First-principles data

Q: What does DFT-r2SCAN give for LiSbF₆ (space group R3̄, rhombohedral) (T = 300 K)?
A: The lattice heat conductivity is 1.8 W m⁻¹ K⁻¹, the isotopically pure κph is 1.8 W m⁻¹ K⁻¹, the κL at 100 nm grain size is 1.6 W m⁻¹ K⁻¹, the lattice heat diffusivity is 0.70 mm²/s, the volumetric specific heat at constant volume is 2.62 MJ/(m³ K) and the Cv-weighted anharmonic phonon linewidth as % of frequency is 6.7.

Q: What does r²SCAN+U give for KZrVF7 (space group Pnna)?
A: The EFG tensor eigenvalue Vzz for K is 2.08 ×10²¹ V/m², the asymmetry parameter η of the K EFG tensor is 0.66, the magnitude of e²qQ/h at the K site is 3.03 MHz, the highest pure quadrupole resonance frequency of potassium is 1.62 MHz, the EFG tensor eigenvalue Vzz for Zr is -4.73 ×10²¹ V/m² and the asymmetry parameter η of the Zr EFG tensor is 0.90.

Q: What does DFT-r2SCAN give for ZnNi₂W (space group P4/mmm, tetragonal)?
A: The imaginary dielectric function ε2 (interband only) at 3 eV is 17 and the imaginary dielectric function ε2 (interband only) at 5 eV is 12.

Q: What does DFT-r2SCAN give for Mo₂TaB₄ (space group Immm, orthorhombic)?
A: The incompressibility is 322 GPa.